Computed values

Formula; Space group; System; Theory; Result
Ge1 Hf1 Mo1; No. 62; +1.5% [010] uniaxial strain; DFT-PBEsol; lowest optical-branch frequency at the BZ center (negative for an imaginary mode) 84.15 cm⁻¹
Al3 Au1 Ni2 Zr3; No. 189; -; DFT-r2SCAN; "interband contribution to ε_2 at 3 eV 14; interband contribution to ε_2 at 5 eV 8.6"